DFT results

the Ag0.5Na0.5NbO3–KNbO3 heterointerface grown on SrTiO3(001) was studied in a dielectric-dependent hybrid + SOC, where its valence-band edge of Ag0.5Na0.5NbO3 above that of KNbO3 equals 0.725 eV, its theoretical bandgap of Ag0.5Na0.5NbO3 equals 2.487 eV and its theoretical bandgap of KNbO3 equals 2.983 eV.
Within a dielectric-dependent hybrid + SOC, the β-Al0.5In0.25Ga1.25O3–β-Ga0.75Al1.25O3 heterointerface grown on β-Al0.25Ga1.75O3(001) (remark: this method failed a lab check: barrier for holes) is found to have a valence-band edge of β-Al0.5In0.25Ga1.25O3 above that of β-Ga0.75Al1.25O3 of 0.288 eV.
Hg0.0625Mg0.9375Te/InSb on InSb(110) was studied in HSE06 + SOC, where its valence-band edge of Hg0.0625Mg0.9375Te above that of InSb equals -1.352 eV, its theoretical bandgap of Hg0.0625Mg0.9375Te equals 2.652 eV and its theoretical bandgap of InSb equals 0.077 eV.
Within HSE06 + SOC, the Ge–Ga0.875Al0.125As heterointerface grown on GaAs(110) is found to have a valence-band edge of Ge above that of Ga0.875Al0.125As of 0.674 eV, a theoretical bandgap of Ge of 0.711 eV and a theoretical bandgap of Ga0.875Al0.125As of 1.441 eV.
GaAs0.625Sb0.375/AlAs0.8125Sb0.1875 on AlAs0.8125Sb0.1875(001) was studied in HSE06 + SOC, where its valence-band edge of GaAs0.625Sb0.375 above that of AlAs0.8125Sb0.1875 equals 0.728 eV, its theoretical bandgap of GaAs0.625Sb0.375 equals 0.806 eV and its theoretical bandgap of AlAs0.8125Sb0.1875 equals 1.65 eV.
the BiSc0.5Al0.5O3–NaSbO3 heterointerface grown on SrTiO3(001) was studied in a dielectric-dependent hybrid + SOC, where its valence-band edge of BiSc0.5Al0.5O3 above that of NaSbO3 equals 1.67 eV, its theoretical bandgap of BiSc0.5Al0.5O3 equals 3.16 eV and its theoretical bandgap of NaSbO3 equals 3.31 eV.
Al0.3125Ga0.6875N/In0.125Ga0.875N on GaN(0001) was studied in HSE06 + SOC (remark: this method failed a lab check: barrier for holes), where its valence-band edge of Al0.3125Ga0.6875N above that of In0.125Ga0.875N equals -0.338 eV.
In0.125Al0.875N/GaN on ZnO(0001) was studied in HSE06 + SOC (remark: this method failed a lab check: barrier for holes), where its valence-band edge of In0.125Al0.875N above that of GaN equals -0.417 eV.
Within HSE06 + SOC, the Zn0.75Mg0.25O–Zn0.875Mg0.125O heterointerface grown on Mg0.375Zn0.625O(0001) (remark: this method failed a lab check: barrier for holes) is found to have a valence-band edge of Zn0.75Mg0.25O above that of Zn0.875Mg0.125O of -0.108 eV.
Within a dielectric-dependent hybrid + SOC, β-Al1.5In0.25Ga0.25O3/β-AlGaO3 on β-Ga2O3(001) (remark: this method failed a lab check: barrier for holes) is found to have a valence-band edge of β-Al1.5In0.25Ga0.25O3 above that of β-AlGaO3 of -0.174 eV.
Within a dielectric-dependent hybrid + SOC, the β-Ga1.5Al0.5O3–β-Ga1.25Al0.75O3 heterointerface grown on β-Ga1.25Al0.75O3(001) (remark: this method failed a lab check: barrier for holes) is found to have a valence-band edge of β-Ga1.5Al0.5O3 above that of β-Ga1.25Al0.75O3 of 0.089 eV.
the NaSbO3–AgTaO3 heterointerface grown on SrTiO3(001) was studied in a dielectric-dependent hybrid + SOC, where its valence-band edge of NaSbO3 above that of AgTaO3 equals -1.32 eV, its theoretical bandgap of NaSbO3 equals 3.31 eV and its theoretical bandgap of AgTaO3 equals 3.28 eV.
Within a dielectric-dependent hybrid + SOC, Ca0.5Pb0.5HfO3/PbSnO3 on Ca0.5Pb0.5HfO3(001) is found to have a valence-band edge of Ca0.5Pb0.5HfO3 above that of PbSnO3 of 0.442 eV, a theoretical bandgap of Ca0.5Pb0.5HfO3 of 4.387 eV and a theoretical bandgap of PbSnO3 of 3.009 eV.
the AlSb0.1875P0.8125–AlP0.125As0.875 heterointerface grown on GaAs(001) was studied in HSE06 + SOC, where its valence-band edge of AlSb0.1875P0.8125 above that of AlP0.125As0.875 equals 0.178 eV, its theoretical bandgap of AlSb0.1875P0.8125 equals 1.522 eV and its theoretical bandgap of AlP0.125As0.875 equals 1.974 eV.
the InP–ZnTe0.625S0.375 heterointerface grown on InP(110) was studied in HSE06 + SOC, where its valence-band edge of InP above that of ZnTe0.625S0.375 equals -0.110 eV, its theoretical bandgap of InP equals 1.38 eV and its theoretical bandgap of ZnTe0.625S0.375 equals 1.79 eV.
Within a dielectric-dependent hybrid + SOC, the Pb0.5Sr0.5SnO3–LaInO3 heterointerface grown on NdScO3(001) is found to have a valence-band edge of Pb0.5Sr0.5SnO3 above that of LaInO3 of 0.303 eV, a theoretical bandgap of Pb0.5Sr0.5SnO3 of 3.345 eV and a theoretical bandgap of LaInO3 of 4.915 eV.